[DFT (r2SCAN)] Ta₂VRu in Fm3̄m: magnetic moment per formula unit = 0.83 μB
[r²SCAN+U] CeTi₂O₅ in P1̄: magnetic moment per formula unit = 0.00 μB
[DFT (r2SCAN)] Na4PaPu3S8 in R-3m: magnetic moment per formula unit = 17.00 μB
[DFT (r2SCAN)] Mg₃BeSi₂O₈ in R3: magnetic moment per formula unit = 0.00 μB
[DFT (r2SCAN)] antiperovskite tetramanganese nitride in Pm3̄m: magnetic moment per formula unit = 5.8 μB
[DFT (r2SCAN)] B20 manganese monogermanide (remark: other calculations of this phase find no net moment): magnetic moment per formula unit = 2.52 μB
[hybrid DFT (HSE06)] Mn4S3Se in Cm (remark: not the ground state): magnetic moment per formula unit = 20.0 μB
[r²SCAN+rVV10] Si2Te in Pmmn: magnetic moment per formula unit = 0.00 μB